Calculated properties

| Formula | Space group | Method | Result |
|---|---|---|---|
| La8CuSn2 | C2/m, monoclinic | DFT (r2SCAN) | bulk resistivity times mean free path along the axis where the product is largest 43.1 ×10⁻¹⁶ Ω m² |
| YZr2 | Cmcm | DFT (r2SCAN) | bulk resistivity times mean free path along the axis where the product is largest 26.7 ×10⁻¹⁶ Ω m² |
| Ba4BiOTe | Cmcm, orthorhombic | r2SCAN+rVV10 | bulk resistivity times mean free path along the axis where the product is largest 76.9 ×10⁻¹⁶ Ω m² |
| FeRu4ZnGa2 | P4/mmm, tetragonal | DFT (r2SCAN) | bulk resistivity times mean free path along the axis where the product is largest 11.6 ×10⁻¹⁶ Ω m² |
| Y4PtAsS2 | P2/m | DFT (r2SCAN) | bulk resistivity times mean free path along the axis where the product is largest 37.7 ×10⁻¹⁶ Ω m² |
| CoNiRh | Imm2 | DFT (r2SCAN) | bulk resistivity times mean free path along the axis where the product is largest 9.72 ×10⁻¹⁶ Ω m²; transport spin polarisation 35 % |
| Zn3Ga2 | R-3m, rhombohedral | DFT (r2SCAN) | bulk resistivity times mean free path along the axis where the product is largest 8.90 ×10⁻¹⁶ Ω m² |
| ScMn6Ga6 | Imm2, orthorhombic | DFT (r2SCAN) | bulk resistivity times mean free path along the axis where the product is largest 53.6 ×10⁻¹⁶ Ω m² |
| Hf5N4 | R-3m, rhombohedral | DFT (r2SCAN) | bulk resistivity times mean free path along the axis where the product is largest 15.9 ×10⁻¹⁶ Ω m² |
| Pd5Au6Zn | Cmmm | DFT (r2SCAN) | bulk resistivity times mean free path along the axis where the product is largest 15.2 ×10⁻¹⁶ Ω m² |
| Nb4SiC2As | P-6m2 | DFT (r2SCAN) | bulk resistivity times mean free path along the axis where the product is largest 19.5 ×10⁻¹⁶ Ω m² |
| Ag3TeS4 | I-42m | r2SCAN+rVV10 | bulk resistivity times mean free path along the axis where the product is largest 93.0 ×10⁻¹⁶ Ω m² |
| HgPu2F7 | P-1, triclinic | r2SCAN+U | bulk resistivity times mean free path along the axis where the product is largest 839 ×10⁻¹⁶ Ω m²; transport spin polarisation 100 % |
| Ta2NiB2 | Immm | DFT (r2SCAN) | bulk resistivity times mean free path along the axis where the product is largest 16.7 ×10⁻¹⁶ Ω m² |
| La2SnAs | Cmcm, orthorhombic | r2SCAN+rVV10 | bulk resistivity times mean free path along the axis where the product is largest 66.9 ×10⁻¹⁶ Ω m² |
| Ta3Fe4Ga | R-3m, rhombohedral | DFT (r2SCAN) | bulk resistivity times mean free path along the axis where the product is largest 42.0 ×10⁻¹⁶ Ω m² |
| Ba2In4Ga3Sn | P-4m2, tetragonal | DFT (r2SCAN) | bulk resistivity times mean free path along the axis where the product is largest 89.2 ×10⁻¹⁶ Ω m² |
| NbCo2Pd | P4/mmm, tetragonal | DFT (r2SCAN) | bulk resistivity times mean free path along the axis where the product is largest 21.3 ×10⁻¹⁶ Ω m²; transport spin polarisation -31 % |
| La6Ge2C | P2_1/c, monoclinic | DFT (r2SCAN) | bulk resistivity times mean free path along the axis where the product is largest 98.7 ×10⁻¹⁶ Ω m²; transport spin polarisation 51 % |
| TiFeIr6 | P4/mmm, tetragonal | DFT (r2SCAN) | bulk resistivity times mean free path along the axis where the product is largest 12.7 ×10⁻¹⁶ Ω m² |
| SbTe3 | C2/m, monoclinic | r2SCAN+rVV10 | bulk resistivity times mean free path along the axis where the product is largest 8.14 ×10⁻¹⁶ Ω m² |
| YZr2Fe9 | R-3m, rhombohedral | DFT (r2SCAN) | bulk resistivity times mean free path along the axis where the product is largest 31.6 ×10⁻¹⁶ Ω m²; transport spin polarisation 10 % |
| Tm2Ni2In | Cmmm, orthorhombic | DFT (r2SCAN) | bulk resistivity times mean free path along the axis where the product is largest 30.4 ×10⁻¹⁶ Ω m² |
| YMg5 | P-62m, hexagonal | DFT (r2SCAN) | bulk resistivity times mean free path along the axis where the product is largest 19.5 ×10⁻¹⁶ Ω m² |
| HfRhPdZn | I-4m2, tetragonal | DFT (r2SCAN) | bulk resistivity times mean free path along the axis where the product is largest 43.0 ×10⁻¹⁶ Ω m² |
| V2BC | Cmcm, orthorhombic | DFT (r2SCAN) | bulk resistivity times mean free path along the axis where the product is largest 12.8 ×10⁻¹⁶ Ω m² |
| Ir2InGa2 | P4/mbm | DFT (r2SCAN) | bulk resistivity times mean free path along the axis where the product is largest 24.0 ×10⁻¹⁶ Ω m² |
| La3Ru2B2N3 | I4/mmm, tetragonal | DFT (r2SCAN) | bulk resistivity times mean free path along the axis where the product is largest 169 ×10⁻¹⁶ Ω m² |
| V3FeGa2 | Cmmm, orthorhombic | DFT (r2SCAN) | bulk resistivity times mean free path along the axis where the product is largest 36.4 ×10⁻¹⁶ Ω m² |
| Pd3Au7 | C2/m, monoclinic | DFT (r2SCAN) | bulk resistivity times mean free path along the axis where the product is largest 13.8 ×10⁻¹⁶ Ω m² |
| V2NiPd6 | Fmmm | DFT (r2SCAN) | bulk resistivity times mean free path along the axis where the product is largest 15.2 ×10⁻¹⁶ Ω m²; transport spin polarisation -32 % |
| La4Co2Cu | Cmcm, orthorhombic | DFT (r2SCAN) | bulk resistivity times mean free path along the axis where the product is largest 26.8 ×10⁻¹⁶ Ω m² |